DFT results

SnIn4Te7 (space group Pc, no. 7) by r2SCAN+rVV10 -> cell volume (24 atoms) 920.4 Å³
Al2NiY (space group Cmcm, no. 63) by DFT-HSE06 -> cell volume 283.2 Å³, number of atoms in the cell 16